Computed values

Formula, Space group, Functional, Peak n-type power factor (PF) [μW/(cm K²)]
tetragonal MgZn₃Te₄, I4̄2m, "a model fitted to full electron-phonon transport (PBEsol, on bands fitted to HSE06's, with spin-orbit coupling)", 7